First-principles data

We ran r²SCAN on ScNaAs2O7 (C2, monoclinic) and found that its highest phonon frequency ω_max is 975 cm-1, its highest long-wavelength LO phonon frequency ω_LO is 974 cm-1, its centroid of the phonon DOS is 396 cm-1, its θ_D (from mean phonon frequency) is 759 K, its largest gap in the phonon spectrum is 216 cm-1 and its phonon zero-point energy E_ZP is 73.6 meV/atom.
We ran r²SCAN on WTeO6 (P21/c, monoclinic) and found that its electric field gradient V_zz at W is -2.01 ×10²¹ V/m², its EFG asymmetry parameter η at the W site is 0.30, its electric field gradient V_zz at Te is -1.01 ×10²¹ V/m² and its EFG asymmetry parameter η at the Te site is 0.70.
We ran r²SCAN on Pt2Ni3Sc4 (C2/m, monoclinic) and found that its density of states at the Fermi energy including spin-orbit interaction is 0.60 per eV per atom and its cohesive energy per atom with spin-orbit coupling (SOC) is 5.22 eV per atom.
When the (110) surface of RuIr4Co3 (P4/mmm) (5.6 Å film) is calculated with r²SCAN+rVV10 (remark: doubtful), the theoretical E_g is 0.00 eV.
When ordered Ta0.5Nb0.5O2 (C2/m, monoclinic) is calculated with r²SCAN, the Ta 5d electron count per atom (filled states) is 2.4, the centroid of the occupied Ta 5d PDOS (E_VBM = 0) is -7.12 eV, the Nb 4d electron count per atom (filled states) is 3.1, the centroid of the occupied Nb 4d PDOS (E_VBM = 0) is -3.83 eV, the O 2p electron count per atom (filled states) is 4.9 and the centroid of the occupied O 2p PDOS (E_VBM = 0) is -6.16 eV.
When a F dopant on an O site (FO) in C14H14BrNO5 (P21, monoclinic) (site 2a at 0.46 0.91 0.18, in equilibrium with the phases into which the crystal would decompose) is calculated with r²SCAN+rVV10 with HSE06 band edges, the E_f(q = +1, E_F = E_VBM) is 0.42 eV, the E_f(q = 0, E_F = E_VBM) is 0.88 eV and the E_f(q = -1, E_F = E_VBM) is 3.41 eV.
When conduction-band electrons in In2SiS3 (P-1, triclinic) is calculated with HSE06 with spin–orbit coupling, the Seebeck coefficient S at T = 600 K and doping concentration 1e+18 cm⁻³ is -591 μV/K, the Seebeck coefficient S at T = 600 K and doping concentration 1e+19 cm⁻³ is -393 μV/K, the Seebeck coefficient S at T = 600 K and doping concentration 1e+20 cm⁻³ is -203 μV/K and the Seebeck coefficient S at T = 600 K and doping concentration 1e+21 cm⁻³ is -68 μV/K.
We ran r²SCAN on Ca2NiRhZn (Imm2) and found that its density of states at the Fermi energy is 0.42 per eV per atom.
We ran r²SCAN on Rh2O3(II)-type In2O3 (at 600 K) and found that its lattice contribution to the thermal conductivity parallel to a is 5.6 W m-1 K-1, its lattice thermal conductivity along the b axis is 5.7 W m-1 K-1 and its κ_lat (c axis) is 5.6 W m-1 K-1.
When C20H18N4 (P-1, triclinic) is calculated with r²SCAN+rVV10, the electron density-of-states effective mass is 4.0 m0, the N_c at 300 K is 2e+20 cm⁻³, the energy offset of the second conduction band from the first is 0.16 eV, the effective hole mass is 6.0 m0, the valence band DOS mass is 5.1 m0 and the effective density of states in the valence band at 300 K is 2.9e+20 cm⁻³.
We ran r²SCAN shifted to the HSE06 gap on Ho2CuB8O16 (Pbam) (remark: 4f levels left out) and found that its direct absorption onset at α = 1 μm⁻¹ is 5.85 eV, its theoretical absorption threshold measured from the band-gap energy is 1.27 eV, its direct absorption onset at α = 10 μm⁻¹ is 6.42 eV, its direct optical absorption coefficient α at λ = 589 nm is 0.00 per μm and its ideal solar cell efficiency η (thickness L = 0.5 μm, direct absorption) is 0.0 %.
When ordered CaHg0.5Zn0.5Te2 (R3m, rhombohedral) is calculated with vdW-DF2 (remark: doubtful: the gap is so narrow that the bands may be inverted), the hole effective mass m_h* harmonically averaged over directions is 0.123 m0.
When a Ti3Ga contact on diamond(110) is calculated with r²SCAN with HSE06 band edges (remark: this method failed its lab check), the n-SBH is 4.18 eV and the p-SBH is 1.12 eV.
We ran r²SCAN on the Mn4WNb5(101) surface (P4/mmm, tetragonal) (12.0 Å film) and found that its theoretical E_g is 0.00 eV.
We ran r²SCAN on TiThAsO (P4/nmm, tetragonal) and found that its resistivity × MFP, worst axis is 250 ×10⁻¹⁶ Ω m².
When Ga7Pd4La3 (C2/m, monoclinic) is calculated with r²SCAN, the resistivity × MFP, worst axis is 38.0 ×10⁻¹⁶ Ω m².